Calculations on substitutional Zr on the Y site (Zr_Y) in rhombohedral C3 N6 Y2 (space group No. 167) with r2SCAN with HSE06 band edges yield an unpaired electron number in the q = +1 state of 0.00, an unpaired electron number in the q = 0 state of 1, an unpaired electron number in the q = -1 state of 0.00, an unpaired electron number in the q = -2 state of 1 and an unpaired electron number in the q = -3 state of 0.00.
Calculations on orthorhombic P2 Ti1 (space group No. 62) with r2SCAN (remark: without LO-TO splitting) yield a highest Γ-point phonon frequency of 425 cm-1.